Computed values

Formula, Space group, System, Theory, Remark, Result
SnPt6Te2, I4mm, -, r2SCAN, -, EFG tensor eigenvalue V_zz for Sn -1.37 ×10²¹ V/m²; EFG asymmetry (Sn) 0.00
MoMg3N4, Pmn2_1, "substitutional Dy impurity at the Mg site (DyMg), at (0, 0.16, 0), Wyckoff 2a", r2SCAN with HSE06 band edges, further charges may be stable; 4f levels left out, transition level ε(+/0) measured from the VBM 3.14 eV; transition level ε(+/0) measured down from the CBM 1.12 eV
WZn3N4, I-42m, -, HSE06+BSE, -, n_BSE(589 nm) 2.696
Zr2GeC MAX phase, -, -, r2SCAN, -, reflectance at 450 nm 50 %; reflectance at 550 nm 52 %; reflectance at 633 nm 51 %; reflectance at 650 nm 51 %
Fm-3m TiC(100) on Pbam PbZrO3(001), -, -, r2SCAN+rVV10 with HSE06 band edges, this method failed a lab check: a barrier's change between two metals on one substrate, Schottky barrier to the conduction band 1.19 eV; Schottky barrier to the valence band 2.34 eV
Zn3Sb2, C2/m, -1.2% biaxial strain in the (010) plane, LDA, -, density of states within about 0.2 eV of the Fermi energy 0.039 states/eV per atom; strain energy 2.434 meV/atom; average of the two in-plane principal stresses (tension taken as positive) -1.405 GPa
Ag3LiY2Ba2, I4mm, -, r2SCAN, without LO-TO splitting, highest-frequency Γ mode without LO–TO splitting 295 1/cm
PtCoTi2, P4/mmm, -, r2SCAN, -, bulk modulus 172 GPa
VY2O5, C2/c, -, r2SCAN+U, -, stiffness coefficient c46 14.0 GPa
ZrV2Mn, Immm, -, PBEsol, -, bulk modulus 175 GPa
C2/c Y2GeO5(10-1) on P21/m V2O5(001), -, -, r2SCAN+rVV10 with HSE06 band edges, -, band offset VBM(Y2GeO5) − VBM(V2O5) 1.56 eV; band offset CBM(Y2GeO5) − CBM(V2O5) 4.59 eV
RuInO4, P2_1/c, -, r2SCAN+rVV10, -, particle elongation (Gibbs–Wulff construction) 1.328; flatness of the equilibrium crystal shape 1.03; Wulff-shape surface energy Σγ_hkl A_hkl/ΣA_hkl 1.38 J m⁻²; energy of formation for a particle 5 nanometres in size -1.280 eV per atom